First-principles data

BaPd2S4 in P21/m by r2SCAN => isotropic average of the static dielectric tensor 14.4, mean polar optical phonon energy 15 meV, average phonon energy ⟨ħω⟩ 26 meV
stannite Cu2ZnSiTe4 by r2SCAN => isotropic average of the static dielectric tensor 12.7, mean polar optical phonon energy 26 meV, average phonon energy ⟨ħω⟩ 18 meV
Hg3BeS4 in I-42m, #121 by r2SCAN => isotropic average of the static dielectric tensor 19.6, mean polar optical phonon energy 23 meV, average phonon energy ⟨ħω⟩ 25 meV